DFT results

Within r²SCAN, SrCaAuN (No. 63) is found to have a unit cell volume (Z = 4) of 346.7 Å³.
Within MACE-MPA-0 (machine-learned potential), D023 MnPd₃ (No. 139) (remark: not the ground state) is found to have a unit cell volume (16 atoms) of 246.1 Å³ and a volume per atom of 15.38 Å³.